First-principles data

Formula	Space group	System	Functional	Remark	Result
Ca3MnNb3N8	R-3m	-	r2SCAN meta-GGA	-	magnitude of C_Q(Mn) 15.8 MHz; Mn NQR frequency ν_NQR (highest line) 4.73 MHz; electric field gradient (EFG) V_zz at niobium nuclei -3.87 ×10²¹ V/m²; asymmetry parameter of the electric field gradient at Nb 0.45; magnitude of C_Q(Nb) 29.9 MHz; Nb NQR frequency ν_NQR (highest line) 4.90 MHz
Cs3IO5	Cmcm, #63	Cl_O, 8g site at (0.19, 0.75, 0.25)	HSE06 hybrid DFT	-	(1+/0) thermodynamic transition level above the valence band edge 1.53 eV; (1+/0) thermodynamic transition level below the conduction band edge 2.44 eV; (0/1-) thermodynamic transition level above the valence band edge 2.38 eV; (0/1-) thermodynamic transition level below the conduction band edge 1.60 eV
BaSnTe2	P21/c, #14	-	r²SCAN+rVV10	-	electron DOS mass m_de 0.93 m0; effective density of states in the conduction band at room temperature 2.3e+19 cm⁻³; gap to the next-higher conduction band 0.00 eV; hole effective mass 0.93 m0; m_h* (DOS) 2.5 m0; N_v at room temperature 9.7e+19 cm⁻³
Sr2La2MgTi3O12	P21/c	-	r2SCAN meta-GGA	-	E_g (r2SCAN, no SOC) 2.26 eV
HfTi4Sn	P6/mmm, #191	-	r2SCAN meta-GGA	-	ΔH_f -0.18 eV per atom
Ir5In2B4	Cm, #8	-	r2SCAN meta-GGA	-	interband part of Im ε(ω) at a photon energy of 3 eV 17; interband part of Im ε(ω) at a photon energy of 5 eV 12
B19 VPt	Pmma	(001) surface, ending in Pt over V	r2SCAN meta-GGA	-	electron work function 4.84 eV
Ga5N2As3	R3m	at 9 GPa	MACE-MPA-0 (machine-learned potential)	without LO-TO splitting	highest phonon wavenumber at q = 0 (without LO–TO splitting) 592 cm-1